r2SCAN with HSE06 band edges gives Nb_{Hf} in ordered Hf0.5Ti0.5O2 (P-1) a zero-phonon line energy E_ZPL for capture of a hole by the defect with charge 0 of 3.74 eV, a relaxation energy for hole capture in charge state 0 of 0.63 eV, a mean phonon energy ħω for hole capture at q = 0 of 79 meV, a lower limit of the Huang-Rhys parameter for hole capture at q = 0 of 8.0 and a PL peak position for radiative hole capture by the 0 charge state of 3.11 eV. r2SCAN with HSE06 band edges gives S_{P} in gamma-MnP4 (on the 4a site, fractional coordinates 0.2, 0.25, 0.44) (remark: further charges may be stable) a zero-phonon line energy E_ZPL for capture of a hole by the defect with charge 0 of 1.08 eV, a relaxation energy for hole capture in charge state 0 of 0.34 eV, a mean phonon energy ħω for hole capture at q = 0 of 38 meV, a lower limit of the Huang-Rhys parameter for hole capture at q = 0 of 9.0, a classical nonradiative hole-trapping barrier (defect charge 0 before capture) of 0.39 eV and a PL peak position for radiative hole capture by the 0 charge state of 0.74 eV. HSE06 gives Tm_{Sc} in ordered Sc0.125Al0.875N (Cm) a ZPL of the conduction-band-to-defect transition (initial charge state +1) of 4.93 eV, a structural relaxation energy after a defect of charge +1 captures an electron of 0.77 eV, a mean phonon energy ħω for electron capture at q = +1 of 72 meV, a lower-bound Huang-Rhys factor for capture of an electron by the defect with charge +1 of 10.7, a classical electron capture barrier ΔE_b (initial charge +1) of 5.65 eV and an emission peak energy for radiative electron capture in charge state +1 of 4.16 eV. r2SCAN with HSE06 band edges gives F_{i} in alpha-CaAlF5 a ZPL of the conduction-band-to-defect transition (initial charge state 0) of 6.58 eV, a structural relaxation energy after a defect of charge 0 captures an electron of 2.60 eV, a mean phonon energy ħω for electron capture at q = 0 of 49 meV, a lower-bound Huang-Rhys factor for capture of an electron by the defect with charge 0 of 53.4, a classical electron capture barrier ΔE_b (initial charge 0) of 1.52 eV and an emission peak energy for radiative electron capture in charge state 0 of 3.98 eV. r2SCAN+rVV10 with HSE06 band edges predicts that Nb_{i} in NbOF3 (Cmcm) (remark: further charges may be stable) has a zero-phonon line energy E_ZPL for capture of a hole by the defect with charge +4 of 3.10 eV, a relaxation energy for hole capture in charge state +4 of 1.30 eV, a mean phonon energy ħω for hole capture at q = +4 of 66 meV, a lower limit of the Huang-Rhys parameter for hole capture at q = +4 of 19.7 and a PL peak position for radiative hole capture by the +4 charge state of 1.80 eV. r2SCAN with HSE06 band edges predicts that interstitial H in BaPbF6 (R-3) has a zero-phonon line energy E_ZPL for capture of a hole by the defect with charge -1 of 3.94 eV, a relaxation energy for hole capture in charge state -1 of 2.10 eV, a PL peak position for radiative hole capture by the -1 charge state of 1.85 eV and a PL band width W(300 K) for hole capture by the -1 state of 0.81 eV. r2SCAN+rVV10 with HSE06 band edges gives Se_{Al} in MgAl2Se4 (R-3m) (remark: further charges may be stable) a ZPL of the conduction-band-to-defect transition (initial charge state 0) of 1.33 eV, a structural relaxation energy after a defect of charge 0 captures an electron of 0.58 eV, a mean phonon energy ħω for electron capture at q = 0 of 26 meV, a lower-bound Huang-Rhys factor for capture of an electron by the defect with charge 0 of 22.5, a classical electron capture barrier ΔE_b (initial charge 0) of 0.25 eV and an emission peak energy for radiative electron capture in charge state 0 of 0.76 eV. r2SCAN+rVV10 with HSE06 band edges predicts that I_{Se} in Ga2SbSe4 (P4/nnc) has a zero-phonon line energy E_ZPL for capture of a hole by the defect with charge -3 of 1.55 eV, a relaxation energy for hole capture in charge state -3 of 0.21 eV, a mean phonon energy ħω for hole capture at q = -3 of 18 meV, a lower limit of the Huang-Rhys parameter for hole capture at q = -3 of 11.4, a classical nonradiative hole-trapping barrier (defect charge -3 before capture) of 2.13 eV and a PL peak position for radiative hole capture by the -3 charge state of 1.34 eV. HSE06 gives Li_{Be} in wurtzite BeO (remark: further charges may be stable) a ZPL of the conduction-band-to-defect transition (initial charge state 0) of 8.74 eV, a structural relaxation energy after a defect of charge 0 captures an electron of 1.29 eV, a mean phonon energy ħω for electron capture at q = 0 of 107 meV, a lower-bound Huang-Rhys factor for capture of an electron by the defect with charge 0 of 12.1, a classical electron capture barrier ΔE_b (initial charge 0) of 10.70 eV and an emission peak energy for radiative electron capture in charge state 0 of 7.44 eV. r2SCAN with HSE06 band edges predicts that Va_{Ge} in ordered BeGe0.5Si0.5P2 (I-4) (remark: further charges may be stable) has a zero-phonon line energy E_ZPL for capture of a hole by the defect with charge 0 of 0.82 eV, a relaxation energy for hole capture in charge state 0 of 0.32 eV, a mean phonon energy ħω for hole capture at q = 0 of 33 meV, a lower limit of the Huang-Rhys parameter for hole capture at q = 0 of 9.6, a classical nonradiative hole-trapping barrier (defect charge 0 before capture) of 0.20 eV and a PL peak position for radiative hole capture by the 0 charge state of 0.50 eV. r2SCAN+rVV10 with HSE06 band edges gives Se on Si's site in GeSiSe3 (C2/m) (remark: further charges may be stable) a ZPL of the conduction-band-to-defect transition (initial charge state -1) of 0.83 eV, a structural relaxation energy after a defect of charge -1 captures an electron of 0.36 eV, a mean phonon energy ħω for electron capture at q = -1 of 30 meV, a lower-bound Huang-Rhys factor for capture of an electron by the defect with charge -1 of 11.7, a classical electron capture barrier ΔE_b (initial charge -1) of 0.15 eV and an emission peak energy for radiative electron capture in charge state -1 of 0.47 eV. r2SCAN with HSE06 band edges predicts that Al_{Ge} in Ge(SO3)2 (P21/c) (remark: further charges may be stable) has a ZPL of the conduction-band-to-defect transition (initial charge state 0) of 2.89 eV, a structural relaxation energy after a defect of charge 0 captures an electron of 1.66 eV, a mean phonon energy ħω for electron capture at q = 0 of 95 meV, a lower-bound Huang-Rhys factor for capture of an electron by the defect with charge 0 of 17.5, a classical electron capture barrier ΔE_b (initial charge 0) of 0.23 eV and an emission peak energy for radiative electron capture in charge state 0 of 1.23 eV.